crystal, space group, method, result
Sc4PtTe, Pnma, r2SCAN, unit cell volume (Z = 4) 524.6 Å³
orthorhombic MgGe₂O₅, "Cmcm, No. 63", HSE06, conventional cell volume (32 atoms) 336.9 Å³